Simulation summary

crystal, symmetry, functional, result
CoFe, #187, PET-OMat-S (machine-learned potential), unit cell volume (Z = 1) 19.99 Å³; volume per atom 9.993 Å³
zinc-blende InP, F-43m, MS2, cell volume 206.0 Å³; number of atoms in the cell 8
CrV16O41, Pmm2, r²SCAN+U+rVV10, conventional cell volume (Z = 1) 709.9 Å³
Be2SeTe, #92, r²SCAN+rVV10, cell volume V (16 atoms) 328.3 Å³